Crystal & Space group & Theory & Average atomic volume at room temperature [Å³ per atom] & Mass density at room temperature [g/cm3] & Bulk modulus K$_0$ in the static approximation [GPa] \\
\hline
BeCd$_3$S$_4$ & #121 & r2SCAN & 22.24 & 4.43 & 68 \\